Simulation summary

* Ta3CAs (Cmcm): PBE cell volume (20 atoms) 297.6 Å³
* Mg3LiTlO4 (No. 8): LAK volume of the unit cell (18 atoms) 231.3 Å³, volume per atom 12.85 Å³
* Al2CGe (P63/mmc): PBEsol conventional cell volume 104.8 Å³, number of formula units Z 2
* Sn2CdCaO6 (No. 146): PBEsol volume of the conventional unit cell (hexagonal axes, Z = 3) 395.1 Å³, volume per atom 13.17 Å³
* Ni(NH3)4(SCN)2 (C2/m): r2SCAN+rVV10 conventional cell volume 480.2 Å³, number of formula units Z 2
* Cu2GeS2Se (No. 44): PET-OMAD-S (machine-learned potential) volume of the unit cell 227.1 Å³, number of formula units Z 2
* CdZn2O3 (No. 36): r²SCAN conventional cell volume (24 atoms) 314.4 Å³, volume per atom 13.10 Å³
* MgHfO3 (R3c): HSE06 cell volume (hexagonal axes) 341.1 Å³, number of formula units Z 6, volume per atom 11.37 Å³